First-principles data

- HgNpO4 (Immm): r2SCAN+U volume of the conventional unit cell (Z = 2) 220.1 Å³